Simulation summary

optB88-vdW predicts that monoclinic Ca2Cu3Ga2 (space group C2/m) has a density of states N(E) averaged over approximately E_F ± 0.4 eV of 0.465 states/eV per atom.